DFT results

RbAgFeCl5 (space group C2/c) by r2SCAN+U+rVV10 → net moment 0.00 μB/formula unit
TiNiB₃ (titanium nickel boride) (space group Cmcm, no. 63) by r²SCAN (remark: the magnetic order is undecided) → net moment 0.32 μB/formula unit
intermetallic TiCuAl (space group Imma, no. 74) by HSE → net moment 1.48 μB/formula unit
intermetallic Mn₂RhGa (space group Pmmn, no. 59) by r²SCAN → net moment 0.00 μB/formula unit
intermetallic Tb₅OsIr (space group Cc, no. 9) by r²SCAN (remark: 4f moments left out) → net moment 0.00 μB/formula unit
NiGeRuO₅ (space group Pnma, no. 62) by r2SCAN+U → net moment 0.00 μB/formula unit
intermetallic Gd₂CoSn₄ (space group Amm2, no. 38) by r²SCAN → net moment 0.00 μB/formula unit
Pa2IrSb4 (space group P-4m2) by GGA-PBE → net moment 0.00 μB/formula unit
TiVW₂O₁₀ (titanium vanadium tungsten oxide) (space group Pmm2, no. 25) by GGA-PBE (remark: another spin order may be lower) → net moment 0.63 μB/formula unit
MnBeSe₂ (manganese beryllium selenide) (space group P4̄m2, no. 115) by r²SCAN (remark: another spin order may be lower) → net moment 5.0 μB/formula unit
Th4Si3Te2 (space group P-3m1) by GGA-PBEsol → net moment 0.00 μB/formula unit
Ni₃BeAlSi (nickel beryllium aluminum silicide) (space group P3m1, no. 156) by r²SCAN → net moment 0.00 μB/formula unit
intermetallic TbPt₂Sn (space group P6₃/mmc, no. 194) by r²SCAN (remark: 4f moments left out) → net moment 0.00 μB/formula unit
Sr₂EuOsO₆ (strontium europium osmium oxide) (space group P2₁/c, no. 14) by r²SCAN → net moment 0.00 μB/formula unit
LiYPdGe₂ (lithium yttrium palladium germanide) (space group I4̄m2, no. 119) by r²SCAN → net moment 0.00 μB/formula unit
CsMnP (cesium manganese phosphide) (space group P4/nmm, no. 129) by GGA-PBE → net moment 0.00 μB/formula unit
hexagonal Mn₃Ge by LDA (remark: in its own antiferromagnetic order) → net moment 0.00 μB/formula unit
Li₅NiF₈ (lithium nickel fluoride) (space group C2/m, no. 12) by PBE+U (remark: another spin order may be lower) → net moment 3.00 μB/formula unit
Ca3Ga3TaSi2O14 (space group P321) by HSE → net moment 0.00 μB/formula unit
Sr₁₆Zn₇SnP₁₆ (strontium zinc tin phosphide) (space group P1, no. 1) by HSEsol → net moment 0.00 μB/formula unit
MnMg₃N₂O (space group P4/mmm, no. 123) by r2SCAN+SOC (remark: another spin order may be lower) → net moment 3.16 μB/formula unit
Mn₂CrGe (manganese chromium germanide) (space group Fm3̄m, no. 225) by r²SCAN → net moment 3.97 μB/formula unit
Sr2Al (space group C2/m) by optB86b-vdW → net moment 0.00 μB/formula unit
intermetallic TiV₂Ni₉ (space group R3̄m, no. 166) by GGA-PBE (remark: another spin order may be lower) → net moment 0.52 μB/formula unit
CsReF6 (space group R-3) by r²SCAN → net moment 2.0 μB/formula unit
Mn4CoNi3Ge4 (space group Pm) by GGA-PBE (remark: other calculations of this phase find no net moment) → net moment 12.22 μB/formula unit
CdB₂S₆ (space group P2₁/c, no. 14) by GGA-PBE → net moment 0.00 μB/formula unit
Ir2AgP2Cl (space group I4/mmm) by r²SCAN → net moment 0.00 μB/formula unit
MgAs4 (space group P41212) by r2SCAN+rVV10 → net moment 0.00 μB/formula unit
Gd₂EuO₃ (gadolinium europium oxide) (space group Imm2, no. 44) by HSE03 → net moment 0.00 μB/formula unit
La₈InGa₇O₂₄ (lanthanum indium gallium oxide) (space group P1̄, no. 2) by HSE → net moment 0.00 μB/formula unit
LaMnH₃ (lanthanum manganese hydride) (space group P4/mmm, no. 123) by r²SCAN → net moment 0.00 μB/formula unit